Formula	Space group	Method	Distance to the next valence band [eV]
CaAsO₂Br	P2₁/m	r2SCAN meta-GGA	0.77
ZnSr₃Ge₂O₈	P3̄m1	r2SCAN meta-GGA	0.00
VMgCuO₄	Cmcm	r2SCAN meta-GGA	0.00
VAgTeO₆	P3̄1c	r2SCAN meta-GGA	0.22
Na2ZnGe2S6	Cc	r2SCAN meta-GGA	0.03
HfMgNa₂Se₄	P2/m	r2SCAN meta-GGA	0.02
LuK₃Si₂O₇	P6₃/mmc	r2SCAN meta-GGA	0.00
Pb4Ti3TeO13	R3m	r2SCAN meta-GGA	0.00
C18H12O4S4	P-1	r²SCAN+rVV10	0.49
SrLiBS₃	Pnma	r2SCAN meta-GGA	0.00
Mg₂BiLiNa₂O₆	C2/m	r2SCAN meta-GGA	0.03
CsMg4Sb3	P4/mmm	r²SCAN+rVV10	0.00
Tb2GeNbN5	Cmc21	r2SCAN meta-GGA	0.03
YCuOS	P21	r2SCAN meta-GGA	0.00
TiTe₃O₈	Ia3̄	r2SCAN meta-GGA	0.00
SrNiF6	R-3	r²SCAN+U	0.00
C6H5N3O2	P212121	r²SCAN+rVV10	0.00
Ba3Y2UO9	P-3m1	r2SCAN meta-GGA	0.02
Bi₂Ag₂K₃Rb	Pm	r²SCAN+rVV10	0.17
Sc2S3-type Lu₂Se₃	-	r²SCAN+rVV10	0.00
CsP7	Pbcm	r²SCAN+rVV10	0.11
Tl₃InAs₂O₈	C2/m	r2SCAN meta-GGA	0.01
VKCsS₃	C2/m	r²SCAN+rVV10	1.28
AlCsO₂	Fd3̄m	r2SCAN meta-GGA	0.00
C₁₈H₁₂CrF₆	P1̄	r²SCAN+rVV10	1.06
K2TlGa3F12	R-3m	r2SCAN meta-GGA	1.85
SrAlB3O6F2	P21/c	r2SCAN meta-GGA	0.00
HgCs₂Br₃Cl	Immm	r²SCAN+rVV10	0.21
AlCuNa₂As₂	Ibam	r2SCAN meta-GGA	0.37
TbBa₄SbO₈	Cmmm	r2SCAN meta-GGA	0.25
K₂RbH₃	Immm	r2SCAN meta-GGA	0.01
Hg2OCl	C2/c	r2SCAN meta-GGA	0.19